{"formula": "SnK₂P₂S₆", "sg": "P3̄", "xc": "HSE06 with spin-orbit coupling where it matters, averaged at 300 K", "mean hole mass in HSE06 [mₑ]": 1.79}
{"formula": "Cd₄TeS₃", "sg": "R3m", "xc": "HSE06 with spin-orbit coupling where it matters, averaged at 300 K, over all directions", "mean hole mass in HSE06 [mₑ]": 0.35}
{"formula": "CdGaPS", "sg": "R3m", "xc": "HSE06 with spin-orbit coupling where it matters, averaged at 300 K, over all directions", "mean hole mass in HSE06 [mₑ]": 0.56}